According to rev-vdW-DF2, Ca2SnTe3 (No. 164) has a unit cell volume of 196.8 Å³ and a number of atoms in the cell of 6. At the PBE level, Li2Ag (No. 191) shows a volume of the conventional unit cell (Z = 1) of 49.03 Å³. According to MACE-MPA-0 (machine-learned potential), Fe3Co2Pt (No. 164) has a unit cell volume of 75.67 Å³ and a number of formula units Z of 1. According to r2SCAN, CrV3S6 (No. 2) has a volume of the unit cell of 170.0 Å³ and a number of formula units Z of 1. According to r2SCAN+rVV10, GaAl3O6 (No. 141) has a unit cell volume of 740.0 Å³ and a number of formula units Z of 8. At the r2SCAN+rVV10 level, Cu2GaAlTe4 (No. 82) shows a unit cell volume of 431.5 Å³, a number of formula units Z of 2 and a volume per atom of 26.97 Å³. According to r2SCAN+rVV10, Ba3AgO (No. 12) has a unit cell volume (20 atoms) of 750.6 Å³. At the r2SCAN level, Cs3Re2OF10 (I4/mmm) shows a cell volume (Z = 2) of 663.4 Å³ and a volume per atom of 20.73 Å³. According to r2SCAN, Pd3Au2Zn4 (No. 12) has a volume of the conventional unit cell (Z = 2) of 265.7 Å³. At the LDA level, 1T-NbTe2 shows a volume of the conventional unit cell of 73.46 Å³ and a number of formula units Z of 1. According to PBEsol, YCuPb5 (No. 123) has a volume of the conventional unit cell (Z = 1) of 186.5 Å³ and a volume per atom of 26.64 Å³. At the PET-OMAD-S (machine-learned potential) level, Ta2NbW3 (R-3m) shows a cell volume V (hexagonal axes, Z = 3) of 310.7 Å³ and a volume per atom of 17.26 Å³. At the HSE06 level, Nb4Mn4Ni4Tl3Ga (No. 215) (remark: not the ground state; doubtful) shows a unit cell volume (16 atoms) of 258.6 Å³. At the PBEsol level, Ca4AgAu2Bi (No. 166) shows a cell volume V (hexagonal axes, 24 atoms) of 604.9 Å³. At the PET-OMat-S (machine-learned potential) level, Na2YBiTe4 (P2/m) shows a unit cell volume (Z = 1) of 263.9 Å³. At the HSE06 level, K2OsO2BrCl3 (No. 42) shows a unit cell volume of 934.9 Å³ and a number of formula units Z of 4. At the r2SCAN+rVV10 level, AgGaCl4 (No. 14) shows a conventional cell volume of 604.1 Å³ and a number of atoms in the cell of 24. At the r2SCAN level, Ca4IrZn (No. 15) shows a unit cell volume of 693.4 Å³ and a number of atoms in the cell of 24. At the r2SCAN level, RhGeTe (No. 61) shows a unit cell volume of 476.6 Å³ and a number of atoms in the cell of 24. At the r2SCAN level, wurtz-stannite Ag2MnSnS4 shows a volume of the conventional unit cell (16 atoms) of 377.6 Å³. According to r2SCAN, NaRuIrO6 (No. 149) has a volume of the conventional unit cell of 114.9 Å³, a number of atoms in the cell of 9 and a volume per atom of 12.77 Å³. According to B3LYP, h-YInO3 has a unit cell volume of 429.6 Å³ and a number of formula units Z of 6. At the revPBE level, SnSiGe2 (P-4m2) shows a unit cell volume of 104.8 Å³ and a number of formula units Z of 1. According to r2SCAN+rVV10, Mn2SiON2 (No. 36) has a volume of the unit cell of 274.1 Å³, a number of formula units Z of 4 and a volume per atom of 11.42 Å³. At the PBEsol level, ScNbGe (No. 129) shows a unit cell volume of 110.8 Å³, a number of atoms in the cell of 6 and a volume per atom of 18.46 Å³. At the r2SCAN level, KFeAs2 (No. 8) shows a unit-cell volume of 776.3 Å³, a number of formula units Z of 8 and a volume per atom of 24.26 Å³. According to CHGNet 0.3.0+D3(BJ) (machine-learned potential), Ba2Si (No. 225) has a volume of the unit cell (12 atoms) of 482.3 Å³. At the PBEsol level, TaNbO5 (No. 31) shows a conventional cell volume (Z = 2) of 193.7 Å³ and a volume per atom of 13.84 Å³. According to revTPSS, Zr4GaC2S (P-6m2) has a cell volume of 128.4 Å³, a number of formula units Z of 1 and a volume per atom of 16.06 Å³. According to r2SCAN, V4Cr5 (No. 139) has a volume of the unit cell (18 atoms) of 229.0 Å³. According to r2SCAN, LiMgSCl (No. 129) has a cell volume V of 138.2 Å³, a number of formula units Z of 2 and a volume per atom of 17.28 Å³. At the PBEsol level, KSn2Cl5 (I4/mcm) shows a cell volume V (32 atoms) of 847.5 Å³ and a volume per atom of 26.49 Å³.